Simulation summary

compound	theory	formation energy per oxygen atom in the random phase approximation [eV]
tetragonal barium yttrium tantalate	derived from the RPA on formation and cohesion (on r2SCAN's orbitals)	-5.82